First-principles data

| formula | symmetry | functional | remark | total magnetic moment [μB per formula unit] |
|---|---|---|---|---|
| FeCoMnNi | Pmmm | DFT-PBE | another spin order may be lower | 4.09 |
| Fe₄Cd₃Ge | P4/mmm, No. 123 | DFT-PBEsol | another spin order may be lower | 7.26 |
| Lu₂SeF₄ | P4₂/mnm, No. 136 | r2SCANh | - | 0.00 |
| Li5As4 | C2/m | DFT-PBEsol | - | 0.00 |
| HfIn | P4/mmm, No. 123 | DFT-r2SCAN | - | 0.00 |
| MgCr₅TeSe₇ | R3m, No. 160 | DFT-r2SCAN | another spin order may be lower | 16.00 |
| Cs₂SrCdBr₆ | I4/m, No. 87 | r2SCAN+rVV10 | - | 0.00 |
| CrVO4 | P-421m | DFT-r2SCAN | - | 3.00 |
| Mo₃Al₄B₂ | P2₁/m, No. 11 | DFT-r2SCAN | - | 0.00 |
| CdZn3S4 | I-42m | r2SCAN+rVV10 | - | 0.00 |
| Hg₂As₃Br | C2/c, No. 15 | r2SCAN+rVV10 | - | 0.00 |
| TaCrIr6 | P4/mmm | DFT (LDA) | another spin order may be lower | 1.23 |